Calculated properties

CuCr4VSe8 (space group F-43m) by DFT (r2SCAN) -> V/N 20.7 Å³/atom
TiPt5P (space group P4/mmm), +2% biaxial strain parallel to (001) by DFT (r2SCAN) -> V/N 15.5 Å³/atom